First-principles data

According to r2SCAN+rVV10, CaPo (space group F-43m) has an atomic volume of 47 Å³/atom.

According to DFT-r2SCAN, BaTaN2 (space group P4/nmm) has a magnetic moment per atom of 0.0 μB/atom.

At the r2SCAN+rVV10 level, tetragonal NaAg2SbTe4 (space group P4/mmm) shows a magnetic moment per atom of 0.0 μB/atom.

According to DFT-r2SCAN, FeSi-type PdAl has an atomic volume of 14 Å³/atom.